tetragonal Zr2TiAg (P4/mmm, No. 123) was studied in r²SCAN, where its bulk modulus B equals 107 GPa.
hexagonal GdPdGe (P-62m, No. 189) was studied in MACE-MPA-0 (machine-learned potential), where its lowest zone-center optical phonon frequency (negative if imaginary) equals 65.54 cm⁻¹.
orthorhombic LaMnGaO5 (Pbam, No. 55) was studied in r²SCAN+U, where its second-order elastic constant C11 equals 240 GPa, its second-order elastic constant C12 equals 124 GPa, its second-order elastic constant C13 equals 124 GPa, its second-order elastic constant C22 equals 358 GPa, its second-order elastic constant C23 equals 110 GPa and its second-order elastic constant C33 equals 315 GPa.
Within r²SCAN, tetragonal SrCu2S2 (I4_1/amd, No. 141) is found to have a mean atoms-in-molecules (AIM) basin volume for Sr of 18.7 Å3, a mean atoms-in-molecules (AIM) basin volume for Cu of 18.3 Å3 and a mean atoms-in-molecules (AIM) basin volume for S of 27.6 Å3.
TaFeNiRu (Pmmm) was studied in r²SCAN, where its DOS at E_F with SOC equals 0.47 per eV per atom and its E_coh with spin-orbit coupling equals 5.91 eV atom⁻¹.
rhombohedral NiSO3·6H2O (R3, No. 146) was studied in r²SCAN+U+rVV10, where its ΔE_hull equals 28 meV atom⁻¹ and its theoretical density equals 2.08 g/cm^3. Measurements on NiSO3·6H2O (R3) find a density of 2.034 g/cm³ (hexagonal, X-ray diffraction).
rhombohedral CaYSeS (R3m, No. 160) was studied in optPBE-vdW, where its lowest zone-center optical phonon frequency (negative if imaginary) equals 149.5 cm⁻¹.
monoclinic NaLiBF5 (C2/c, No. 15) was studied in GGA-PBEsol, where its formation enthalpy equals -2.9 eV atom⁻¹.
Within r²SCAN, monoclinic OsRuSe4 (P2_1/c, No. 14) is found to have an average distance between Ru and its 6 nearest neighbours of 2.488 Å and an average distance between Os and its 6 nearest neighbours of 2.484 Å.
cubic ZnS (110) on BaSb2O6 (10-12), fit 3 was studied in r²SCAN+rVV10, where its work of interfacial separation equals 0.876 J m⁻², its minimum interfacial distance equals 1.90 Å and its interface dipole equals 0.804 eV.
tetragonal LiSiBO4 (I-4, No. 82) was studied in r²SCAN+rVV10, where its shear modulus of elasticity equals 77 GPa and its Young's modulus equals 185 GPa.
Within r²SCAN, orthorhombic LaMnInS3 (Pnma, No. 62) is found to have a formation enthalpy of -1.5 eV atom⁻¹.
Within r²SCAN, Sr2TmReO6 (Fm-3m) is found to have a highest nuclear quadrupole resonance frequency of oxygen of 0.255 MHz.
Within GGA-PBEsol, hexagonal TiPtAl (P6_3/mmc, No. 194) is found to have a lowest zone-center optical phonon frequency (negative if imaginary) of 79.21 cm⁻¹.
Within r²SCAN+rVV10, monoclinic RbAgZrSe2S (P2_1/m, No. 11) is found to have a ΔE_hull of 0.0 meV atom⁻¹, an E_coh of 4.41 eV atom⁻¹ and a theoretical density of 5.13 g/cm^3.
cubic NaZr63 (Im-3m, No. 229) was studied in MS2, where its magnetic moment per atom equals 0.0 μ_B/atom.
the scheelite-type SrMoO4(001) surface (I4_1/a, No. 88) was studied in r²SCAN, where its surface ionization potential equals 7.4 eV.
tetragonal RbKGa2F8 (I-4, No. 82) was studied in r²SCAN, where its ΔE_hull equals 64 meV atom⁻¹, its E_coh equals 4.15 eV atom⁻¹ and its theoretical density equals 3.48 g/cm^3.
PdSe2 (001) on Ba2ZnN2 (001) was studied in r²SCAN+rVV10, where its work of interfacial separation equals 0.78 J m⁻², its minimum interfacial distance equals 3.33 Å and its interface dipole equals 3.36 eV.
trigonal Ti3NbAl2C2 (P3m1, No. 156) was studied in PET-OMat-S (machine-learned potential) (remark: without LO-TO splitting), where its highest phonon wavenumber at q = 0 (without LO–TO splitting) equals 654 cm⁻¹.
Within r²SCAN, Cs2MgHF3 (Immm) is found to have an electron effective mass along [100] of 0.48 mₑ, an electron effective mass along the b axis of 0.68 mₑ and a m_e*[001] of 1.4 mₑ.
rhombohedral MgAl3Ge3 (R-3, No. 148) was studied in r²SCAN, where its ρ × λ (worst axis) equals 28.8 ×10⁻¹⁶ Ω m².
Within r²SCAN+rVV10, monoclinic Sr4Sn2Bi5 (P2/m, No. 10) is found to have a calculated E_gap with SO coupling of 0.00 eV.
Within r²SCAN+rVV10, rhombohedral Ra2SbI (R-3m, No. 166) is found to have a ΔE_hull of 0.0 meV atom⁻¹, an E_coh of 3.45 eV atom⁻¹, a theoretical density of 5.91 g/cm^3 and an E_form (SOC) of -1.551 eV atom⁻¹.